Simulation summary

When CaMgZnAl [F-43m] is calculated with LDA, the conventional cell volume is 315.8 Å³ and the number of formula units Z is 4.